Simulation summary

r2SCAN run on ScHfCoRu (space group F-43m), 99Ru Mössbauer spectrum finished: Ru isomer shift relative to Ru metal = 0.13 mm/s, signed quadrupole coupling constant (QCC) of Ru = -0.09 mm/s, ruthenium electric field gradient (Vzz) = -1.20 ×10²¹ V/m², η of the EFG at Ru = 0.00
HSE06 run on C₃Ta₂TiV (space group No. 160), point defect Taᵢ×, 28-atom cell, from the pure elements (remark: doubtful: it includes the strain energy of another functional's geometry) finished: formation energy E_f = 5.04 eV
vdW-DF-C09 run on CuLaS₂(100) (space group No. 62), 14.3 Å film finished: calculated smallest valence-to-conduction band gap at the same k-point = 1.822 eV
r²SCAN+rVV10 run on CHN₅O₃ (space group No. 9) finished: ΔE(VB1–VB2) = 0.00 eV